Simulation summary

non-crystalline Si–B–C (5 at.% Si, 28 at.% B and 67 at.% C, ρ = 2.778 g/cm³); r2SCAN+rVV10 (remark: a learned potential made the glass); vibrational entropy at 300 K: 0.722 k_B per atom; zero-point energy: 145 meV/atom
non-crystalline La$_{0.56}$Sr$_{0.19}$Zr$_{0.17}$Ti$_{0.08}$O$_{1.53}$; r2SCAN+rVV10 (remark: a learned potential made the glass); vibrational entropy at 300 K: 2.99 k_B per atom; zero-point energy: 53.3 meV/atom
non-crystalline ZrHfO$_{x}$ (Zr:Hf = 56:44); r2SCAN+rVV10 (remark: a learned potential made the glass); vibrational entropy at 300 K: 2.33 k_B per atom; zero-point energy: 67.9 meV/atom
non-crystalline Sb$_{0.33}$Te$_{0.31}$Se$_{0.36}$; r2SCAN+rVV10 (remark: a learned potential made the glass); vibrational entropy at 300 K: 5.75 k_B per atom; zero-point energy: 19.3 meV/atom
non-crystalline hafnium aluminum zirconium silicon oxynitride (Al/(Hf+Al+Zr+Si) = 0.2, Zr/(Hf+Al+Zr+Si) = 0.14, Si/(Hf+Al+Zr+Si) = 0.06, N/(N+O) = 0.49); r2SCAN+rVV10 (remark: a learned potential made the glass); vibrational entropy at 300 K: 2.24 k_B per atom; zero-point energy: 74.3 meV/atom
non-crystalline Hf$_{0.53}$Al$_{0.39}$Nb$_{0.08}$O$_{1.845}$; r2SCAN+rVV10 (remark: a learned potential made the glass); vibrational entropy at 300 K: 2.12 k_B per atom; zero-point energy: 76.3 meV/atom
amorphous Co53Fe27Zr14Si6; DFT-r2SCAN (remark: a learned potential made the glass; some cells are partly ordered); vibrational entropy at 300 K: 3.67 k_B per atom; zero-point energy: 35.6 meV/atom
non-crystalline Ta$_{0.42}$Te$_{0.58}$O$_{2.21}$; r2SCAN+rVV10 (remark: a learned potential made the glass); vibrational entropy at 300 K: 2.71 k_B per atom; zero-point energy: 66.2 meV/atom